Task: estimate the DFT (r2SCAN) result for ScMgZrCu (#99).
Answer: calculated energy gap 0.00 eV

Q: What does r2SCAN+U give for Sr3ZnNiO6 (R-3c) (at 300 K)?
A: The force from third-order IFCs as % of that from second-order IFCs at classical thermal displacements is 14, the percent of heat-carrying phonon scattering due to four-phonon processes is 6 and the percent of lattice heat conduction due to interband phonon tunneling is 10.

Task: estimate the DFT (r2SCAN) result for Mg2Ru3O8 (C2/m).
Answer: net magnetization 0.00 μ_B/atom

Task: estimate the hybrid DFT (HSE06) result for La2AuAs2O (#12).
Answer: calculated energy gap 0.25 eV